First-principles data

At the r²SCAN shifted to the HSE06 gap level, PuBiBaO₆ (P3̄1c, #163) shows a direct absorption onset at α = 1 μm⁻¹ of 2.89 eV, a calculated blueshift of the absorption onset from the bandgap of 0.00 eV, a direct absorption onset at α = 10 μm⁻¹ of 2.98 eV, a direct-transition absorption coefficient α(589 nm) of 0.00 per μm and a limiting efficiency of a 0.5-micrometre-thick solar cell based on the direct absorption spectrum of 5.9 %.
According to r²SCAN+rVV10, PtCs₂I₂Cl₄ (I4/mmm, #139) has a V_zz at the Cs nucleus of 3.87 ×10²¹ V/m², an electric field gradient asymmetry η at the cesium nucleus of 0.00, a magnitude of C_Q(Cs) of 0.321 MHz, a Cs NQR frequency ν_NQR (highest line) of 0.069 MHz, a V_zz at the I nucleus of 116 ×10²¹ V/m² and an electric field gradient asymmetry η at the iodine nucleus of 0.00.
According to r²SCAN+rVV10 and r²SCAN, ZnInGaSe4 (I-4) has a maximum longitudinal piezoelectric stress coefficient of 0.19 C m⁻², a maximum longitudinal piezoelectric strain coefficient of 2.8 pC/N, a largest shear piezoelectric strain coefficient of 5.2 pC/N, a magnitude of the hydrostatic piezoelectric strain constant of 0.0 pC/N, a maximum longitudinal piezoelectric voltage coefficient g_33* of 31.2 mV m/N and a largest electromechanical coupling k_t² of 0.4 %.
According to PBEsol+DMFT at 600 K with a fixed double counting, Fe₄Li₃As₄ (P4mm, #99) (double counting: fixed, kelvin: 600) has a magnetic-ion contribution to the states at the poorer edge of the DMFT gap (0 if there is no gap or a wide band sets it) of 0.00 %.
According to r²SCAN+D3(BJ), Al₂N (R3̄m, #166) (remark: without LO-TO splitting) has a highest-frequency Γ mode without LO–TO splitting of 610 cm-1.
At the r2SCAN level, Zr3Ti3CoSe2 (P-62m) shows an E_form of -0.79 eV/atom.
At the r²SCAN+rVV10 level, melt-quenched amorphous Hf-Ti-Si-O (cation ratio Hf:Ti:Si = 77:13:10) (remark: a learned potential made the glass) shows a density ρ of 8.03 g/cm^3.
According to r²SCAN + spin-orbit coupling, p-type carriers in wurtzite indium monoarsenide (P6₃mc, #186) (remark: The undoped crystal's own electrons and holes change the coefficient by 10 μV/K or more up to 10¹⁸ per cm³ at 300 K, up to 10¹⁹ at 600 K and up to 10¹⁹ at 900 K, and the second set's often at heavier doping and lower temperature too. Those values, of which some even have their sign reversed, hang on the gap, and on giving electrons and holes the same relaxation time. r2SCAN usually makes a gap too narrow. HSE06 gives these bands a gap of 0.36 eV) has a (S²σ/τ)_max at T = 300 K subject to abs(S) ≥ 100 μV/K of 3.9 ×10¹⁰ W/(m K² s) and a (S²σ/τ)_max at T = 600 K subject to abs(S) ≥ 100 μV/K of 14 ×10¹⁰ W/(m K² s).